Computed values

At the r²SCAN level, La2 S3 Sc1 (P-3m1) shows a resistivity times mean free path along worst axis of 14.5 ×10⁻¹⁶ Ω m².
According to r²SCAN, Sb2 Ta5 V1 (P-4m2) has a resistivity times mean free path along worst axis of 32.5 ×10⁻¹⁶ Ω m².
According to r²SCAN, Ca2 In1 Pd4 Sn3 (P-4m2) has a resistivity times mean free path along worst axis of 22.7 ×10⁻¹⁶ Ω m².
According to r²SCAN, Sc4CuGa3 (Pmm2) has a resistivity times mean free path along worst axis of 38.1 ×10⁻¹⁶ Ω m² and a spin polarisation of current of 8 %.
According to r²SCAN, Ir4 Nb5 Rh1 (P4/mmm) has a resistivity times mean free path along worst axis of 8.60 ×10⁻¹⁶ Ω m².
According to r²SCAN, S6 Sc1 Ti3 (P-1) has a resistivity times mean free path along worst axis of 278 ×10⁻¹⁶ Ω m².
At the r²SCAN level, La4Cu5As8 (Amm2) shows a resistivity times mean free path along worst axis of 448 ×10⁻¹⁶ Ω m².
According to r²SCAN, Co2 Nb8 Rh1 Sb4 (I-42m) has a resistivity times mean free path along worst axis of 32.6 ×10⁻¹⁶ Ω m².